First-principles data

Formula; Space group; Functional; Result
La3Pd3In2Sn; #38; r2SCAN; resistivity times mean free path along worst axis 29.4 ×10⁻¹⁶ Ω m²
Sc2RuCu; #123; r2SCAN; resistivity times mean free path along worst axis 11.9 ×10⁻¹⁶ Ω m²
Ca2Au4SnGe3; P-4m2; r2SCAN; resistivity times mean free path along worst axis 16.7 ×10⁻¹⁶ Ω m²
Ca3AuAl3; #12; r2SCAN; resistivity times mean free path along worst axis 30.3 ×10⁻¹⁶ Ω m²
Hf5Rh6Pd; #71; r2SCAN; resistivity times mean free path along worst axis 25.9 ×10⁻¹⁶ Ω m²
Ti5TaCo6; #65; r2SCAN; "resistivity times mean free path along worst axis 12.0 ×10⁻¹⁶ Ω m²; spin polarisation of current 40 %"
Sr3La; P63/mmc; r2SCAN; "resistivity times mean free path along worst axis 69.5 ×10⁻¹⁶ Ω m²; spin polarisation of current -17 %"
Ti6WRh5; #65; r2SCAN; resistivity times mean free path along worst axis 12.9 ×10⁻¹⁶ Ω m²
Y5Bi3S; #193; r²SCAN+rVV10; resistivity times mean free path along worst axis 48.6 ×10⁻¹⁶ Ω m²
MnCrN2; #194; r2SCAN; resistivity times mean free path along worst axis 34.9 ×10⁻¹⁶ Ω m²
Y5SiTe4; #87; r²SCAN+rVV10; resistivity times mean free path along worst axis 22.2 ×10⁻¹⁶ Ω m²
Pd4CuSb; #12; r2SCAN; resistivity times mean free path along worst axis 16.5 ×10⁻¹⁶ Ω m²